DFT results

La4Co3 (space group R-3m) / r2SCAN / density of states at the Fermi level 0.35 per eV per atom
TiPdPtIn (space group F-43m) / r2SCAN / density of states at the Fermi level 0.78 per eV per atom
Rb2HgZn3F12 (space group P21/m) / r2SCAN / density of states at the Fermi level 0.29 per eV per atom
DyOsB4 (space group Pbam) / r2SCAN / density of states at the Fermi level 0.13 per eV per atom
MgNi7As2 (space group I4/mmm) / r2SCAN / density of states at the Fermi level 0.40 per eV per atom
LaYIn (space group I4mm) / r2SCAN / density of states at the Fermi level 0.58 per eV per atom
Sr5Ag4In (space group P4/mmm) / r2SCAN / density of states at the Fermi level 0.70 per eV per atom
La2AlSn2 (space group Immm) / r2SCAN / density of states at the Fermi level 0.39 per eV per atom